When a vacancy on the barium sublattice in hexagonal BaTe in P6_3/mmc is calculated with r2SCAN+rVV10 with HSE06 band edges, the unpaired electrons (charge +1) is 1, the unpaired electrons (charge -1) is 1 and the unpaired electrons (charge -2) is 0.00.
When rhombohedral Na3Co(NO2)6 in R-3 is calculated with r2SCAN+U, the mean Bader charge (Na) is 0.91 e, the mean Bader charge (Co) is 1.23 e, the mean Bader charge (N) is 0.49 e and the mean Bader charge (O) is -0.57 e.
We ran r2SCAN+rVV10 on monoclinic Nb2PtSe6 in C2/m and found that its bulk modulus is 42 GPa.
We ran DFT-r2SCAN on rhombohedral SrBi2InO6 in R3 and found that its volume is 15.5 Å³/atom.
We ran r2SCAN+U on triclinic MnVO3 in P-1 and found that its mean phonon frequency (Mn) is 194 cm-1, its mean phonon frequency (V) is 312 cm-1 and its mean phonon frequency (O) is 430 cm-1.
When triclinic GeV3OS4 in P-1 is calculated with r2SCAN+rVV10, the energy of formation is -1.23 eV/atom.
When Ag4Zn2Si2Se3S5 in P1 (+3% uniaxial strain along [100]) is calculated with DFT-PBEsol (remark: without LO-TO splitting), the top optical phonon is 492 cm-1.
When tetragonal SrRu2GeP in I4mm is calculated with DFT-r2SCAN, the shear modulus is 62.8 GPa, the Young's modulus is 152 GPa, the Poisson ratio is 0.21, the density is 7.08 g/cm³, the hydrostatic bulk modulus is 73.6 GPa and the universal anisotropy index is 1.3.
We ran r2SCAN+rVV10 on orthorhombic Na5YO4 in Pbca and found that its net moment is 0.00 μB/atom.
When melt-quenched amorphous Zn0.46In0.35Sn0.19O1.365 is calculated with r2SCAN+rVV10 (remark: a learned potential made the glass), the electronic dielectric constant is 4.45 and the static dielectric constant is 14.8.
We ran DFT-r2SCAN on BaBiGaO4 in P21/m and found that its mean Bader charge (Ba) is 1.63 e, its mean Bader charge (Bi) is 1.79 e, its mean Bader charge (Ga) is 1.86 e and its mean Bader charge (O) is -1.32 e.
When tetragonal Ag2MnAlSe4 in I-4 is calculated with r2SCAN+rVV10, the bulk modulus is 59 GPa.
We ran DFT-HSE06 on rhombohedral LiCaH3 in R-3c and found that its calculated least direct gap is 3.59 eV.
We ran r2SCAN shifted to the HSE06 gap on orthorhombic Sr2MgS3 in Pnma and found that its refractive index at long wavelengths is 2.10, its electronic permittivity is 4.39, its refractive index at 589 nm is 2.17, its birefringence at long wavelengths is 0.012, its birefringence at 589 nm is 0.016 and its Abbe number is 21.
When monoclinic K3Np(PO4)2 in P2_1/m is calculated with DFT-r2SCAN, the volume is 14.4 Å³/atom.
We ran r2SCAN+rVV10 on trigonal La3BiTe2 in P-3m1 and found that its field gradient Vzz (Bi) is 2.92 ×10²¹ V/m², its field gradient's asymmetry (Bi) is 0.00, its quadrupole coupling size (Bi) is 29.8 MHz, its highest NQR line (Bi) is 4.97 MHz, its field gradient Vzz (Te) is -1.12 ×10²¹ V/m² and its field gradient's asymmetry (Te) is 0.00.